{"formula": "Rh₂NiInB", "sg": "P4/mmm, #123", "xc": "HSE03", "cell volume V (Z = 1) [Å³]": 65.16}
{"formula": "BeS", "sg": "P-3m1", "xc": "HSE06+D3", "cell volume V (Z = 2) [Å³]": 63.00}
{"formula": "cubic LaTiO₃", "sg": "Pm3̄m, #221", "xc": "MACE-MPA-0 (machine-learned potential)", "cell volume V [Å³]": 62.01, "number of atoms in the cell": 5}
{"formula": "Pd₂CuAs", "sg": "Fm3̄m, #225", "xc": "LDA", "cell volume V (Z = 4) [Å³]": 219.5, "volume per atom [Å³]": 13.72}